{"compound": "tetragonal PbLa₁₀S₁₆", "space_group": "P4̄", "method": "DFT-r2SCAN", "D_calc [g/cm3]": 5.18, "E_compound − E_competing phases [meV atom⁻¹]": 15, "atomisation energy per atom [eV/atom]": 5.68}
{"compound": "monoclinic Li₄(OH)₃Br", "space_group": "P2₁/m", "method": "DFT-r2SCAN", "stiffness coefficient c46 [GPa]": 1.1}
{"compound": "α-quartz GeO₂", "system": "interstitial C diffusion, neutral", "method": "DFT-HSE06", "energy barrier for migration along [0 0 1] [eV]": 2.77}
{"compound": "Ti3Fe4Al", "space_group": "P4/mmm", "method": "DFT-r2SCAN", "bulk modulus K [GPa]": 204}
{"compound": "trigonal WMo₂Se₂S₁₂", "space_group": "P312", "method": "HSE06+D3", "theoretical electronic band gap [eV]": 2.3}
{"compound": "monoclinic C₂₆H₃₈N₆Ni", "space_group": "C2/m", "method": "r²SCAN+rVV10 shifted to the HSE06 gap", "absorption threshold for vertical transitions at α = 1 μm⁻¹ [eV]": 5.20, "theoretical offset of the absorption onset above the band gap [eV]": 0.04, "absorption threshold for vertical transitions at α = 10 μm⁻¹ [eV]": 5.25, "direct absorption coefficient at 589 nm [per μm]": 0.00, "ideal solar cell efficiency for a 0.5 μm thick absorber with direct absorption only [%]": 0.0}
{"compound": "monoclinic La₂YScSb₄", "space_group": "P2/m", "method": "r²SCAN+rVV10", "mean atoms-in-molecules (AIM) basin volume for La [Å3]": 23.9, "mean atoms-in-molecules (AIM) basin volume for Y [Å3]": 16.9, "mean atoms-in-molecules (AIM) basin volume for Sc [Å3]": 13.1, "mean atoms-in-molecules (AIM) basin volume for Sb [Å3]": 42.5}
{"compound": "calcite-type ScBO₃", "system": "neutral missing Sc atom (VSc), at the Sc-rich extreme", "method": "DFT-r2SCAN", "unrelaxed formation energy E_f [eV]": 16.11, "total magnetic moment change ΔM [Bohr magnetons]": 3}
{"compound": "Ag2SnSeS2", "space_group": "Cmc21", "system": "Sb on Sn's site", "method": "r²SCAN+rVV10 with HSE06 band edges", "number of unpaired electrons per defect of charge +1": 0.00, "number of unpaired electrons per defect of charge 0": 1, "number of unpaired electrons per defect of charge -1": 0.00}
{"compound": "hexagonal TbNb₆Sn₆", "space_group": "P6/mmm", "method": "DFT-r2SCAN", "stiffness coefficient c11 [GPa]": 245, "stiffness coefficient c12 [GPa]": 81.2, "stiffness coefficient c13 [GPa]": 61.3, "stiffness coefficient c33 [GPa]": 234, "stiffness coefficient c44 [GPa]": 76.9}
{"compound": "orthorhombic ordered Ba₀.₅Sr₀.₅Ir", "space_group": "Amm2", "method": "DFT-r2SCAN", "per-atom electron population of the occupied Ba(5p) states": 6.0, "barycentre of the filled part of the Ba 5p band referenced to the Fermi energy [eV]": -13.50, "per-atom electron population of the occupied Ir(5d) states": 8.3, "barycentre of the filled part of the Ir 5d band referenced to the Fermi energy [eV]": -2.47}
{"compound": "tetragonal Au₂In₂SnSb", "space_group": "P4̄m2", "system": "Pb replacing Sb (PbSb), sublattice concentration 1/4", "method": "DFT (LDA)", "remark": "doubtful: it includes the strain energy of another functional's geometry", "substitution energy [eV]": -0.1}
{"compound": "monoclinic Zr₂Sn₃Se₁₀", "space_group": "C2/m", "system": "two-dimensional structure, 1-layer-thick film", "method": "r²SCAN+D3(BJ)", "cleavage energy [J m-2]": 0.3}
{"compound": "triclinic Pd₂Pt₄Sb", "space_group": "P1", "method": "DFT-r2SCAN", "cell volume per atom [A^3/atom]": 16}
{"compound": "tetragonal MoPd₆In", "space_group": "P4/mmm", "method": "DFT-r2SCAN", "magnetic moment per atom [μB per atom]": 0.0}
{"compound": "trigonal Mg₃AgZn₈", "space_group": "P3m1", "system": "neutral missing Mg atom (VMg) (next to 3 Ag, 1 Mg and 12 Zn), supercell of 36 atoms", "method": "DFT-PBEsol", "density of states within about 0.4 eV of the Fermi energy [states/eV per atom]": 0.252}
{"compound": "HfTa2Si2", "space_group": "P4/mbm", "method": "LAK", "density of states within about 0.2 eV of the Fermi energy [states/eV per atom]": 0.189}
{"compound": "TiTaV2O9I", "space_group": "P4/n", "method": "r²SCAN+rVV10", "D_calc [g/cm3]": 4.58, "E_compound − E_competing phases [meV atom⁻¹]": 72, "atomisation energy per atom [eV/atom]": 6.23}
{"compound": "orthorhombic CH₃GeNO", "space_group": "Pnma", "method": "SevenNet-l3i5+D3(BJ) (machine-learned potential)", "cell volume per atom [A^3/atom]": 14}
{"compound": "triclinic Fe₂Rh₅Ir₂", "space_group": "P1̄", "method": "DFT-r2SCAN", "N(E_F) with SOC [per eV per atom]": 1.05, "E_coh with spin-orbit coupling [eV/atom]": 5.42}
{"compound": "hexagonal ordered Ba₀.₅Sr₀.₅Cu", "space_group": "P6̄m2", "method": "r²SCAN+rVV10", "shear modulus [GPa]": 9.4, "Young's modulus E [GPa]": 24.6, "Poisson ratio": 0.31, "D_calc [g/cm3]": 4.48, "incompressibility K [GPa]": 21.3, "A^U": 1.9}
{"compound": "HfSnMoO6", "space_group": "P42nm", "method": "r²SCAN shifted to the HSE06 gap", "theoretical offset of the absorption onset above the band gap [eV]": 0.04, "absorption threshold for vertical transitions at α = 10 μm⁻¹ [eV]": 1.94, "direct absorption coefficient at 589 nm [per μm]": 19, "ideal solar cell efficiency for a 0.5 μm thick absorber with direct absorption only [%]": 16.1}
{"compound": "RhPt2Au", "space_group": "P4/mmm", "method": "DFT-r2SCAN", "mean atoms-in-molecules (AIM) basin volume for Rh [Å3]": 13.4, "mean atoms-in-molecules (AIM) basin volume for Pt [Å3]": 16.2, "mean atoms-in-molecules (AIM) basin volume for Au [Å3]": 16.3}
{"compound": "rhombohedral La₆CoIr₂Au", "space_group": "R3", "method": "DFT-r2SCAN", "N(E_F) [per eV per atom]": 0.71}